Simulation summary

When MnGeOSe in P2₁/c is calculated with DFT-r2SCAN, the Ge–O nearest-neighbor distance is 1.82 Å, the Mn–O nearest-neighbor distance is 1.98 Å and the Ge–Se nearest-neighbor distance is 2.45 Å.
When electrons in tetragonal BaC2 in I4/mmm is calculated with HSE06+SOC, the thermoelectric power at 900 K and a carrier density of 1e+18 cm⁻³ is -623 μV/K, the thermoelectric power at 900 K and a carrier density of 1e+19 cm⁻³ is -425 μV/K, the thermoelectric power at 900 K and a carrier density of 1e+20 cm⁻³ is -233 μV/K and the thermoelectric power at 900 K and a carrier density of 1e+21 cm⁻³ is -80 μV/K.
We ran r2SCAN+rVV10 shifted to the HSE06 gap on Rb2CaPaS4 in P2/m and found that its calculated absorption threshold measured from the band-gap energy is 0.31 eV, its direct absorption onset at α = 10 μm⁻¹ is 4.81 eV, its α at 589 nm (direct transitions only) is 0.29 per μm and its ideal solar cell efficiency η (thickness L = 0.5 μm, direct absorption) is 12.3 %.
When Rh₅GaSn₂ in Pbam is calculated with DFT-r2SCAN, the D(E_F) is 0.69 per eV per atom.
When Na₂MgPo₂ in Ibam is calculated with r2SCAN+rVV10, the electron DOS mass m_de is 0.14 m0, the effective density of states in the conduction band at 300 K is 1.3e+18 cm^-3, the energy separation between the two lowest conduction bands is 0.77 eV, the m_h* is 0.86 m0, the density of states effective mass of holes is 2.5 m0 and the effective density of states in the valence band at 300 K is 1e+20 cm^-3.
We ran r2SCAN+U on Cs₂PbCuF₆ in I4/mmm and found that its magnetic moment is 0.00 Bohr magnetons per atom.
When 3R-molybdenum ditelluride (T/K = 300) is calculated with r2SCAN+rVV10, the cubic-to-harmonic force ratio in percent at classical thermal displacements is 14, the percent of heat-carrying phonon scattering due to four-phonon processes is 3 and the percentage contribution of tunneling to thermal conductivity is 0.00.
When AgPbP in R3m is calculated with DFT-r2SCAN, the hole effective mass m_h* harmonically averaged over directions is 0.267 m0.
When Y₃ScGeBiS₂ in Pm is calculated with DFT-PBEsol, the atomic volume is 23.0 Å3/atom.
We ran DFT-HSE06 on a (110)-oriented film of GaGe₂Bi (thickness ≈ 8 Å, Sb substituted for the outermost Bi) and found that its calculated band gap E_g is 0.00 eV.
When a sheet of YFeF6 in C2/m (2 layers) is calculated with DFT-r2SCAN, the surface ionization energy is 9.02 eV.
We ran HSE06+SOC on mobile electrons in molybdenum trioxide in Pnma and found that its peak relaxation-time-normalized power factor at 300 K is 26 ×10¹⁰ W/(m K² s), its peak relaxation-time-normalized power factor at 600 K is 54 ×10¹⁰ W/(m K² s) and its peak relaxation-time-normalized power factor at 900 K is 79 ×10¹⁰ W/(m K² s).
When Zr₄GeC₂ in Cmcm is calculated with DFT-r2SCAN, the mean imaginary dielectric constant ε₂ due to interband transitions at wavelengths of 800 to 2500 nm is 24.
When mobile electrons in La₃Ge₃Cl₂ in C2/m is calculated with HSE06+SOC, the thermoelectric power at 600 K and a carrier density of 1e+18 cm⁻³ is -16 μV/K, the thermoelectric power at 600 K and a carrier density of 1e+19 cm⁻³ is -16 μV/K, the thermoelectric power at 600 K and a carrier density of 1e+20 cm⁻³ is -15 μV/K and the thermoelectric power at 600 K and a carrier density of 1e+21 cm⁻³ is -12 μV/K.
When Zr₃AsN in Cmcm is calculated with DFT-r2SCAN, the modulus of the nitrogen nuclear quadrupole coupling e²Qq/h is 0.843 MHz and the highest N NQR frequency is 0.802 MHz.
When Ta₃Nb₂Ag in P4/mmm is calculated with DFT-HSE06, the atomic volume is 18.0 Å3/atom.